Calculated properties

Cs2Mo3O9(SeO3) [P63] by DFT (r2SCAN) => bulk modulus K 44 GPa
MgLaYAl [No. 216] by HISS => bulk modulus K 52 GPa
Y2ZrN3 [No. 139] by DFT (r2SCAN) => bulk modulus K 194 GPa
Zr3Pd [No. 223] by DFT-PBEsol => bulk modulus K 125 GPa
Cu8Ga7NbO16 [No. 1] by DFT (r2SCAN) => bulk modulus K 78 GPa
Li6FeN4 [No. 137] by DFT (r2SCAN) => bulk modulus K 91 GPa
FeGeF6 [No. 2] by r²SCAN+U => bulk modulus K 31 GPa
YScSi2O7 [No. 5] by DFT (r2SCAN) => bulk modulus K 155 GPa
Cd2NF [No. 227] by PET-MAD-S 1.6 (machine-learned potential) => bulk modulus K 100 GPa
Pt4Pd6LiZn [No. 139] by MACE-MPA-0 (machine-learned potential) => bulk modulus K 164 GPa
Sn4TeSeS2 [No. 10] by r²SCAN+rVV10 => bulk modulus K 55 GPa
VMn2Fe [No. 216] by DFT (r2SCAN) => bulk modulus K 79 GPa